Simulation summary

| compound | symmetry | method | result |
|---|---|---|---|
| trigonal PbMnCdF6 | P312, No. 149 | PET-OMat-S (machine-learned potential) | cell volume V (Z = 1) 152.2 Å³; volume per atom 16.91 Å³ |
| trigonal LuCu2ScO4 | P-3m1, No. 164 | DFT-r2SCAN | cell volume V (Z = 1) 108.8 Å³ |
| rhombohedral TiCu3Ni2 | R3m, No. 160 | DFT-r2SCAN | cell volume V (hexagonal axes) 216.0 Å³; number of formula units Z 3 |
| orthorhombic Sc7GeS5 | Cmcm, No. 63 | DFT-r2SCAN | cell volume V (52 atoms) 964.6 Å³ |
| monoclinic Sn2GeSi2C | Cm, No. 8 | PET-OMAD-S (machine-learned potential) | cell volume V (12 atoms) 248.3 Å³ |
| orthorhombic PbPuO4 | Pbcm, No. 57 | r2SCAN+U | cell volume V (24 atoms) 356.9 Å³ |
| monoclinic Sc3Pt7Si4 | C2/m, No. 12 | DFT-r2SCAN | cell volume V (28 atoms) 444.6 Å³ |
| orthorhombic Eu2Ag2Al | Immm, No. 71 | DFT-PBEsol | cell volume V 240.6 Å³; number of formula units Z 2; volume per atom 24.06 Å³ |
| cubic RhPdIn2 | Fm-3m, No. 225 | r2SCAN+rVV10 | cell volume V 267.5 Å³; number of formula units Z 4 |
| Ba2AgPO6 | I4/m | DFT-PBEsol | cell volume V (20 atoms) 255.7 Å³; volume per atom 12.78 Å³ |
| monoclinic Cu2Au2Zn7 | C2/m, No. 12 | DFT-r2SCAN | cell volume V (22 atoms) 318.3 Å³; volume per atom 14.47 Å³ |
| cubic Co2PdTe4 | Fd-3m, No. 227 | DFT-r2SCAN | cell volume V (56 atoms) 1250 Å³ |
| rhombohedral MgZnO2 | R-3m, No. 166 | DFT (LDA) | cell volume V (hexagonal axes) 110.6 Å³; number of formula units Z 3 |
| tetragonal Ta8Ru3Zn | P4/mmm, No. 123 | DFT-PBEsol | cell volume V (12 atoms) 194.7 Å³; volume per atom 16.22 Å³ |
| rhombohedral K3Zn2As2 | R-3m, No. 166 | rev-vdW-DF2 | cell volume V (hexagonal axes, 21 atoms) 668.2 Å³ |
| tetragonal MgNi5Al2 | I4/mmm, No. 139 | DFT-r2SCAN | cell volume V (16 atoms) 187.3 Å³ |